Simulation summary

[PBEsol, with the gap widened to HSE06's] ilmenite-type ZnGeO3 [R-3]: ion-clamped dielectric constant (Eg increased to the HSE06 value) = 4.0, static dielectric constant ε0 with a scissor correction to the HSE06 gap = 16.4
[r2SCAN meta-GGA] Ba3Cu2Si4 [C2/m]: elastic tensor component C44 = 34.2 GPa, elastic tensor component C55 = 38.3 GPa, elastic tensor component C66 = 35.8 GPa, elastic tensor component C15 = 0.0 GPa, elastic tensor component C25 = -5.2 GPa, elastic tensor component C35 = -5.7 GPa
[r2SCAN meta-GGA] Mg31ZnO32 [Pm-3m, No. 221]: specific heat capacity at 300 K = 0.908 J/g·K
[r2SCAN meta-GGA] CsBa2PuO5 [Immm]: electron m* (∥ c) = 16 m0, electron effective mass along the b axis = 21 m0, electron effective mass along the a axis = 34 m0